AlGe2Bi (space group I-42d)
functional: r2SCAN+rVV10, harmonic
high-to-low edge ratio of the lowest-lying vibrational band gap at the r2SCAN level (1 if no gap opens): 1.45
r2SCAN ZPE: 32.2 meV per atom
phonon entropy at 298 K calculated with r2SCAN: 144.4 J/(mol K)

Nb19Ge5 (space group Pmmm)
functional: r2SCAN, harmonic
high-to-low edge ratio of the lowest-lying vibrational band gap at the r2SCAN level (1 if no gap opens): 1
r2SCAN ZPE: 29.5 meV per atom
phonon entropy at 298 K calculated with r2SCAN: 802 J/(mol K)